First-principles data

[r2SCAN+rVV10] orthorhombic Si2CN4 (100)/cubic Al (111) stack (remark: an idealized interface; this method failed its lab check): ion-relaxed inverse interfacial capacitance C_i⁻¹ = -1.4 m²/F, extra SiO₂-equivalent thickness with electronic and lattice screening = -0.5 Å
[r2SCAN+rVV10] P4mm BaTiO3(110), distorted by relaxation, on monolayer MoS2 (remark: it rests on a soft mode; an idealized interface; this method failed its lab check): ion-relaxed inverse interfacial capacitance C_i⁻¹ = 9.1 m²/F, extra SiO₂-equivalent thickness with electronic and lattice screening = 3.1 Å
[r2SCAN+rVV10] F-43m BN(110) on Fm-3m TiN(100) (remark: carriers leaked into the film; an idealized interface; this method failed its lab check): ion-relaxed inverse interfacial capacitance C_i⁻¹ = -1.5 m²/F, extra SiO₂-equivalent thickness with electronic and lattice screening = -0.5 Å